Computed values

[PBE+D3(BJ)] Hf3S4Se2 in No. 8, 2D sheet, 1 layer thick: cleavage energy = 0.40 J/m2